Compound  Space group  System  Method  Remark  Result
WAlO4  Cmmm  -  rMS-RPBEl  -  density of states within about 0.2 eV of the Fermi energy 0.202 states/eV per atom
VCu3  P63/mmc  -  OFR2  not the ground state  density of states within about 0.2 eV of the Fermi energy 0.890 states/eV per atom; spin polarisation in the vicinity of the Fermi level 26.49 %; highest spin magnetic moment among all atomic sites 1.718 μ_B
Mg3Y2Co2  C2/m  -  vdW-DF2  -  density of states within about 0.2 eV of the Fermi energy 0.827 states/eV per atom
IrPtW₂  I4/mmm  -  r2SCAN  -  density of states within about 0.2 eV of the Fermi energy 0.550 states/eV per atom; average electron speed at the Fermi level 5.414 10⁵ m/s; polarization-averaged intraband plasma energy 6.563 eV; Drude plasma frequency for light polarized in the basal plane 7.076 eV; free-carrier plasma energy in the c direction 5.393 eV; ρ0λ averaged over transport directions 8.755 10⁻¹⁶ Ω m²
In₂KO₂Tl  Cm  -  PBEsol  -  density of states within about 0.2 eV of the Fermi energy 0.131 states/eV per atom
CGe₂Si  Pmm2  (001) in-plane biaxial strain of +3%  PBEsol  -  density of states within about 0.2 eV of the Fermi energy 0.215 states/eV per atom; average electron speed at the Fermi level 8.776 10⁵ m/s; polarization-averaged intraband plasma energy 5.442 eV; ρ0λ averaged over transport directions 16.04 10⁻¹⁶ Ω m²
beta-BMo  -  (100) in-plane biaxial strain of +0.5%  HSE06  -  density of states within about 0.2 eV of the Fermi energy 0.344 states/eV per atom; average electron speed at the Fermi level 7.292 10⁵ m/s; strain energy per atom 1.046 meV/atom; half-trace of the in-plane stress tensor (compression negative) 3.385 GPa
SrFe2Se6  P-31m  at 1 GPa  LDA  doubtful: the cells may differ in a second way, such as a distortion that only some of them made, so their differences needn't come from the stated change  density of states within about 0.2 eV of the Fermi energy 0.782 states/eV per atom; spin polarisation in the vicinity of the Fermi level -18.04 %; highest spin magnetic moment among all atomic sites 0.903 μ_B
N₃RuSr  Cmcm  -  HSE06  -  density of states within about 0.2 eV of the Fermi energy 0.305 states/eV per atom
MoS₃TaTe  P3m1  -  optB86b-vdW  -  density of states within about 0.2 eV of the Fermi energy 0.859 states/eV per atom; highest spin magnetic moment among all atomic sites 0.000 μ_B
CuNb  P2/m  -  SCAN+rVV10  -  density of states within about 0.2 eV of the Fermi energy 0.825 states/eV per atom
OTi  P6̄2m  (0001) in-plane biaxial strain of +1.5%  rSCAN  -  density of states within about 0.2 eV of the Fermi energy 0.122 states/eV per atom; strain energy per atom 6.160 meV/atom; half-trace of the in-plane stress tensor (compression negative) 6.583 GPa
Al₂CuPtTi₂  P6̄m2  (112̄0) surface plane, thickness t = 4.3 Å  HSE06  -  density of states within about 0.2 eV of the Fermi energy 0.986 states/eV per atom
Heusler Cu₂HoIn  -  -  HSE06  -  density of states within about 0.2 eV of the Fermi energy 1.466 states/eV per atom; spin polarisation in the vicinity of the Fermi level -74.12 %; highest spin magnetic moment among all atomic sites 3.422 μ_B
WFe2Ni  P4/mmm  -  SCAN  -  density of states within about 0.2 eV of the Fermi energy 0.483 states/eV per atom; average electron speed at the Fermi level 3.874 10⁵ m/s; spin polarisation in the vicinity of the Fermi level -50.28 %; highest spin magnetic moment among all atomic sites 1.683 μ_B
Pt₂SiTi₃  P4/mmm  at the lattice parameters of Ti₃Pt₂Ga  HSE06  -  density of states within about 0.2 eV of the Fermi energy 0.598 states/eV per atom